ThYLa<sub>4</sub> (space group P6<sub>3</sub>/mmc) by r²SCAN -> average volume per atom 35.6 A^3/atom